intermetallic Ti₃MoFe₈ [R3m] by DFT (r2SCAN) → magnetic moment 16.14 μB/formula unit
platinum(IV) oxide [Fd3̄m] by DFT (r2SCAN) → magnetic moment 0.00 μB/formula unit
Ba₂ZrO₃ (barium zirconium oxide) [Immm] by DFT (r2SCAN) → magnetic moment 0.00 μB/formula unit
Ta3Pt [Pm-3n] by DFT (r2SCAN) → magnetic moment 0.00 μB/formula unit
CuScS₂ (copper scandium sulfide) [P2₁/m] by DFT (r2SCAN) → magnetic moment 0.00 μB/formula unit
BiCuPtS₂ (bismuth copper platinum sulfide) [Cmc2₁] by DFT (r2SCAN) → magnetic moment 0.00 μB/formula unit
V₃As₂ (vanadium arsenide) [P4/m] by DFT-PBE → magnetic moment 0.8 μB/formula unit
SrFe₂O₄ (strontium iron oxide) [P2₁/m] by r²SCAN+U → magnetic moment 0.00 μB/formula unit
intermetallic Zr₃Mn₂Ga₆ [Pmmn] by DFT (r2SCAN) → magnetic moment 0.00 μB/formula unit
Y₃Ga₄IrO₁₂ (yttrium gallium iridium oxide) [Ia3̄] by DFT (r2SCAN) → magnetic moment 0.00 μB/formula unit
intermetallic NaTmMg₂Pb₄ [I4/mmm] by DFT (r2SCAN) (remark: 4f moments left out) → magnetic moment 0.00 μB/formula unit
silver hexacyanoiridate [Cm] by DFT (r2SCAN) → magnetic moment 0.00 μB/formula unit
Rb2Ba2O3 [C2/m] by r²SCAN+rVV10 → magnetic moment 0.00 μB/formula unit
Lu₂Ca₂NaAsSe₂S₂ [C2/m] by r²SCAN+rVV10 → magnetic moment 0.00 μB/formula unit
intermetallic Nb₃Mo₂Fe [Cmmm] by DFT (r2SCAN) → magnetic moment 1.33 μB/formula unit
Ca2Pt2Al [C2/c] by DFT (r2SCAN) → magnetic moment 0.00 μB/formula unit
Li₂MgCr₃O₈ (lithium magnesium chromium oxide) [R3̄m] by PBE+U (remark: another spin order may be lower) → magnetic moment 6.01 μB/formula unit
intermetallic Li₂AuIn [F4̄3m] by DFT (r2SCAN) → magnetic moment 0.00 μB/formula unit
Fe₇Sn₇F₃₄ (iron tin fluoride) [C2/m] by LDA+U (remark: not the ground state) → magnetic moment 34.00 μB/formula unit
Cs₂Ni₃Se₄ (cesium nickel selenide) [Fmmm] by DFT (r2SCAN) → magnetic moment 0.00 μB/formula unit
L12 Ni₃Pt by DFT-PBEsol → magnetic moment 2.35 μB/formula unit
intermetallic V₂WMn [F4̄3m] by DFT (r2SCAN) → magnetic moment 0.7 μB/formula unit
LiInSi2Se6 [I-42d] by r²SCAN+rVV10 → magnetic moment 0.00 μB/formula unit
Hf2FeH2 [I4/mmm] by DFT (r2SCAN) → magnetic moment 0.00 μB/formula unit